DFT results

orthorhombic LaYIr$_2$As$_2$ (Pmm2), 2 + 2 superlattice by GGA-PBEsol -> heat of formation -0.99 eV atom⁻¹
monoclinic TiSSe (C2), C2 order by PET-OMAD-S (machine-learned potential) -> heat of formation -0.92 eV atom⁻¹
trigonal WRe$_2$N (P3m1) by r2SCAN meta-GGA -> heat of formation -0.17 eV atom⁻¹
triclinic MgZnCdO$_3$ (P1) by WC -> heat of formation -1.76 eV atom⁻¹
orthorhombic La$_2$Pd$_3$Al$_9$ (Cmcm) by r2SCAN meta-GGA -> heat of formation -0.70 eV atom⁻¹
tetragonal ScPd$_8$ (I4/mmm) by GGA-PBEsol -> heat of formation -0.41 eV atom⁻¹
cubic RbMg$_{13}$ (Fm$\bar{3}$c) by r2SCAN meta-GGA -> heat of formation 0.04 eV atom⁻¹
TiVRh2 (Amm2) by r2SCAN meta-GGA -> heat of formation -0.64 eV atom⁻¹
Nb2Co2Ga (P4/mbm) by r2SCAN meta-GGA -> heat of formation -0.17 eV atom⁻¹
orthorhombic Y$_4$AsP$_2$Te (Cmmm) by r2SCAN meta-GGA -> heat of formation -1.81 eV atom⁻¹
orthorhombic Ca$_2$MnO$_3$ (Immm) by r2SCAN meta-GGA -> heat of formation -2.76 eV atom⁻¹
rhombohedral CdSn$_2$As$_2$ (R$\bar{3}$m) by r2SCAN meta-GGA -> heat of formation -0.08 eV atom⁻¹